First-principles data

## Cu₂₄As₇PoS₃₁I (Cm, no. 8)
r2SCANh results
total magnetic moment per formula unit: 0.00 μB